{"compound": "CdPb2SnTe4", "space_group": "R-3m", "method": "DFT (r2SCAN)", "unit cell volume (hexagonal axes, 24 atoms) [Å³]": 778.4}
{"compound": "La2Pt3Zn4Ga", "space_group": "P-4m2", "method": "DFT (r2SCAN)", "volume of the unit cell [Å³]": 193.1, "number of formula units Z": 1}
{"compound": "Ba3Ca2S6Sr", "space_group": "Cm", "method": "DFT (r2SCAN)", "unit cell volume [Å³]": 688.9, "number of atoms in the cell": 24, "volume per atom [Å³]": 28.70}
{"compound": "Pd6ScZn5", "space_group": "Cmmm", "method": "DFT (r2SCAN)", "cell volume [Å³]": 347.8, "number of formula units Z": 2}
{"compound": "TiCo6Al5", "space_group": "Cmmm", "method": "SevenNet-l3i5 (machine-learned potential)", "unit cell volume (Z = 2) [Å³]": 285.1}
{"compound": "AlO", "space_group": "Immm", "method": "DFT (LDA)", "unit-cell volume [Å³]": 98.01, "number of formula units Z": 4, "volume per atom [Å³]": 12.25}
{"compound": "Zr6SnPb", "space_group": "Pm-3", "method": "MACE-MPA-0 (machine-learned potential)", "unit cell volume [Å³]": 179.3, "number of formula units Z": 1}
{"compound": "TaW4Al6", "space_group": "Amm2", "method": "PET-OMAD-S (machine-learned potential)", "volume of the conventional unit cell [Å³]": 335.2, "number of atoms in the cell": 22}
{"compound": "CuInO", "space_group": "Cmme", "method": "revPBE", "remark": "doubtful: it relaxed to a cell whose proportions differ from the given one's by over 8%", "cell volume [Å³]": 230.0, "number of formula units Z": 4}
{"compound": "triclinic Ag2Mo2O7", "method": "r2SCAN+U", "unit cell volume (Z = 2) [Å³]": 293.0}
{"compound": "CuGaU", "space_group": "P63/mmc", "method": "DFT (r2SCAN)", "unit cell volume (6 atoms) [Å³]": 106.2, "volume per atom [Å³]": 17.70}
{"compound": "LiRbTe", "space_group": "F-43m", "method": "hybrid DFT (HSE06)", "volume of the unit cell [Å³]": 477.3, "number of formula units Z": 4, "volume per atom [Å³]": 39.78}